Within r²SCAN, AuCu3-type ScIn3 (space group Pm-3m) is found to have a volume of the conventional unit cell of 90.56 Å³, a number of atoms in the cell of 4 and a volume per atom of 22.64 Å³.
Within MACE-MPA-0 (machine-learned potential), RhAl3 (space group P4/mmm) is found to have a volume of the conventional unit cell of 60.82 Å³, a number of formula units Z of 1 and a volume per atom of 15.20 Å³.
orthorhombic Sn3CdCs2Se8 (space group P212121, No. 19) was studied in vdW-DF-cx, where its volume of the conventional unit cell equals 1830 Å³ and its number of formula units Z equals 4.
Within GGA-PBEsol, orthorhombic NbHf2C3 (space group Immm, No. 71) is found to have a volume of the conventional unit cell of 141.1 Å³, a number of formula units Z of 2 and a volume per atom of 11.76 Å³.
Within r²SCAN, orthorhombic AlMnSi (space group Pnma, No. 62) is found to have a volume of the conventional unit cell (12 atoms) of 142.1 Å³.
rock-salt ThC (space group Fm-3m, No. 225) was studied in revTPSS, where its volume of the conventional unit cell equals 151.7 Å³, its number of formula units Z equals 4 and its volume per atom equals 18.96 Å³.
Within r2SCAN+rVV10, SnAs2S (space group Pmn21) is found to have a volume of the conventional unit cell (Z = 2) of 192.2 Å³.
Within GGA-PBE, Ta (space group Im-3m) is found to have a volume of the conventional unit cell of 36.63 Å³, a number of atoms in the cell of 2 and a volume per atom of 18.32 Å³.
Within SevenNet-l3i5 (machine-learned potential), cubic Bi2PbGa (space group Fm-3m, No. 225) is found to have a volume of the conventional unit cell of 467.1 Å³ and a number of atoms in the cell of 16.
monoclinic Fe3Se4 (space group C2/m, No. 12) was studied in r²SCAN, where its volume of the conventional unit cell equals 287.8 Å³, its number of formula units Z equals 2 and its volume per atom equals 20.56 Å³.
cubic CaSi2 (space group Fm-3m, No. 225) was studied in LDA, where its volume of the conventional unit cell equals 268.2 Å³, its number of atoms in the cell equals 12 and its volume per atom equals 22.35 Å³.
Within r²SCAN, monoclinic BeK2SiS4 (space group C2, No. 5) is found to have a volume of the conventional unit cell (Z = 2) of 390.7 Å³ and a volume per atom of 24.42 Å³.
orthorhombic FeNaCl4 (space group P212121, No. 19) was studied in r2SCAN+U+rVV10, where its volume of the conventional unit cell equals 601.0 Å³ and its number of atoms in the cell equals 24.
Within PET-OMat-S (machine-learned potential), hexagonal MoTa2CN2 (space group P-6m2, No. 187) is found to have a volume of the conventional unit cell (Z = 1) of 65.10 Å³.
Within PET-OMat-S (machine-learned potential), monoclinic HgAu2SiSSe3 (space group Cm, No. 8) (remark: doubtful: it relaxed to a cell whose proportions differ from the given one's by over 8%) is found to have a volume of the conventional unit cell of 433.1 Å³ and a number of atoms in the cell of 16.
cubic AuCo4Sc (space group F-43m, No. 216) was studied in HSE06, where its volume of the conventional unit cell (Z = 4) equals 339.8 Å³ and its volume per atom equals 14.16 Å³.
monoclinic Al6N4AsP (space group Cm, No. 8) was studied in B3PW91, where its volume of the conventional unit cell (24 atoms) equals 316.9 Å³ and its volume per atom equals 13.21 Å³.
Within GGA-PBE, ilmenite-type SnZnO3 is found to have a volume of the conventional unit cell (hexagonal axes) of 358.0 Å³, a number of atoms in the cell of 30 and a volume per atom of 11.93 Å³.
monoclinic Pt3TiSSe7 (space group Pm, No. 6) was studied in r2SCAN+D3(BJ), where its volume of the conventional unit cell (12 atoms) equals 256.7 Å³.
tetragonal Al4AsPSb2 (space group P-42m, No. 111) was studied in GGA-PBEsol, where its volume of the conventional unit cell equals 202.2 Å³ and its number of atoms in the cell equals 8.
Cd2BaP2 (space group I4/mmm) was studied in WC, where its volume of the conventional unit cell equals 238.5 Å³ and its number of atoms in the cell equals 10.
Within PET-OMAD-S+D3(BJ) (machine-learned potential), monoclinic SnGaAlCd3O8 (space group Cm, No. 8) is found to have a volume of the conventional unit cell (28 atoms) of 344.3 Å³.
trigonal Bi5Ni3S2 (space group P-3m1, No. 164) was studied in r²SCAN, where its volume of the conventional unit cell (10 atoms) equals 223.2 Å³ and its volume per atom equals 22.32 Å³.
Within r²SCAN, monoclinic URh2Rb2S6 (space group C2/m, No. 12) is found to have a volume of the conventional unit cell of 534.2 Å³ and a number of formula units Z of 2.
trigonal MgRbSbCl6 (space group P312, No. 149) was studied in HSE06, where its volume of the conventional unit cell (Z = 1) equals 288.9 Å³ and its volume per atom equals 32.10 Å³.
Within r²SCAN, orthorhombic Ni2YLaSi4 (space group Amm2, No. 38) is found to have a volume of the conventional unit cell (16 atoms) of 273.1 Å³ and a volume per atom of 17.07 Å³.
rhombohedral Mg3CdS3Se (space group R3m, No. 160) was studied in GGA-PBEsol, where its volume of the conventional unit cell (hexagonal axes) equals 573.7 Å³, its number of formula units Z equals 3 and its volume per atom equals 23.90 Å³.
tetragonal AlNi6Fe (space group P4/mmm, No. 123) was studied in MACE-MPA-0 (machine-learned potential), where its volume of the conventional unit cell (8 atoms) equals 89.85 Å³.
tetragonal ZnK2Cl4 (space group I4/mmm, No. 139) was studied in PET-OMat-S (machine-learned potential), where its volume of the conventional unit cell equals 390.6 Å³ and its number of formula units Z equals 2.
monoclinic NiPtSi2 (space group Pm, No. 6) was studied in MACE-MPA-0 (machine-learned potential), where its volume of the conventional unit cell equals 220.0 Å³ and its number of atoms in the cell equals 16.
orthorhombic In3S (space group Imm2, No. 44) was studied in r²SCAN, where its volume of the conventional unit cell (8 atoms) equals 212.7 Å³ and its volume per atom equals 26.59 Å³.
Sc5C (space group R-3m) was studied in GGA-PBEsol, where its volume of the conventional unit cell (hexagonal axes) equals 371.9 Å³ and its number of formula units Z equals 3.